Computed values

We ran r²SCAN on CuPt5 (C2/m) (remark: metallic, and in good metals electrons carry most of the heat) and found that its Pugh's ratio B/G is 3.46, its speed of longitudinal sound waves is 4.24 km/s, its transverse wave speed cT is 1.94 km/s, its average speed of sound is 2.18 km/s, its Debye temperature θD is 265 K and its lower limit of lattice thermal conductivity is 0.75 W/mK.

When CrNi9V2 (P4/mmm) is calculated with r²SCAN (remark: metallic, and in good metals electrons carry most of the heat), the Pugh's ratio B/G is 2.06, the speed of longitudinal sound waves is 6.48 km/s, the transverse wave speed cT is 3.52 km/s, the average speed of sound is 3.92 km/s, the Debye temperature θD is 525 K and the lower limit of lattice thermal conductivity is 1.5 W/mK.